Computed values

Compound  Space group  Case  Theory  Remark  Result
U3CS  Cmcm  -  r2SCAN meta-GGA  the crystal is unstable  energy released upon reaction with solid Fe 0.04 eV per atom
kotulskite (PdTe)  P63/mmc  -  DFT (PBE)  doubtful  average electron speed at the Fermi level 4.825 10⁵ m/s
B2 TlCl  -  -  DD-r2SCANH with spin-orbit coupling  -  DD-r2SCANH minimum direct gap minus fundamental gap 0.39 eV
Ba2Se2S  I4_1md  -  r2SCAN+rVV10  -  Fröhlich electron–LO-phonon coupling constant α for the conduction band 2.11; binding energy of the large electron polaron 47.8 meV; dimensionless Fröhlich parameter α (holes) 2.99; E_b of the large hole polaron 68.6 meV; ⟨ħω_LO⟩ 22 meV; ε_static (polaron model input) 12.5
B4 MgSe  -  -  MS2  -  electron effective mass 0.22 m0
Gd2RuH6  Fm-3m  -  r2SCAN meta-GGA  -  density 7.51 g/cc; decomposition energy (negative if stable) 22 meV per atom; E_coh per atom 3.73 eV per atom; density of states at the Fermi energy 0.37 per eV per atom
TiGeTe  P4/nmm  -  r2SCAN meta-GGA  -  ρ(300 K) 19.5 μΩ cm
CdSnF6  R-3  -  PET-OMAD-S (machine-learned potential)  -  G_Hill 14.71 GPa; VRH-averaged elastic modulus E 33.11 GPa; elastic modulus C11 30.47 GPa; elastic modulus C12 -5.63 GPa; elastic modulus C13 15.52 GPa; elastic modulus C33 45.29 GPa
ordered Sn0.25Si0.75  P3m1  under biaxial strain of -1% in the (0001) plane  DFT (PBEsol)  -  Debye temperature (elastic) 382.8 K
Si7AsH7  Pm  -  r2SCAN+rVV10  -  electron effective mass 0.38 m0
ilmenite-type MnVO3  P-1  -  r2SCAN+U  -  density 4.82 g/cc
Y2NiO2  I4/mmm  -  r2SCAN meta-GGA  -  T_vis (daylight, 200 nm thick film) 0.0 %
LiScAs2O7  C2  -  r2SCAN meta-GGA  -  atomic volume 12.4 A^3/atom
ordered MgI1.25Br0.75  Cm  2D sheet, 1-layer  r2SCAN+D3(BJ)  -  cleaving energy 0.18 J/m^2
Cs2Rb3AgSb2  R3m  -  r2SCAN+rVV10  -  density 4.34 g/cc; decomposition energy (negative if stable) -1 meV per atom; E_coh per atom 2.14 eV per atom
NiCuAl2  P4/mmm  -  DFT (PBEsol)  without LO-TO splitting  maximum zone-center phonon frequency (no LO-TO splitting) 349 cm⁻¹
YRuB2  Pnma  -  r2SCAN+rVV10  -  atomic volume 12.3 A^3/atom
La5Bi3  P6_3/mcm  -  DFT (PBE)  -  ΔE_f -0.84 eV per atom
TiS2  Pa-3  -  DFT (PBE)  -  net magnetic moment μ 0.00 μB per atom
Rb3CrN3  Cmcm  -  r2SCAN meta-GGA  -  density 3.91 g/cc; decomposition energy (negative if stable) 66 meV per atom; E_coh per atom 3.17 eV per atom
Mo2(OH)Cl5  Pm  -  r2SCAN+rVV10  -  net magnetic moment μ 0.44 μB per atom
vacancy-ordered double perovskite Cs2PdBr6  Fm-3m  -  r2SCAN meta-GGA  -  density 4.53 g/cc; decomposition energy (negative if stable) -46 meV per atom; E_coh per atom 2.68 eV per atom
MgIrAl  Cmcm  -  a learned potential, on a structure that the potential relaxed and DFT didn't  -  volume after relaxation with a machine-learning interatomic potential instead of DFT 16.85 A^3/atom; formation energy from a machine-learning potential on its own relaxed structure without DFT relaxation -0.530 eV per atom; MLIP energy above competing phases (MLIP-relaxed structure, no DFT relaxation) 141 meV per atom
LuIr3  Pm-3m  -  r2SCAN meta-GGA  -  density 19.65 g/cc; E_coh per atom 6.97 eV per atom; density of states at the Fermi energy 1.11 per eV per atom